compound & space group & functional & unit cell volume (Z = 1) [Å³] & volume per atom [Å³] \\
\hline
monoclinic Nb8Al7MnO31F & Pm & r²SCAN0 & 564.5 & 11.76 \\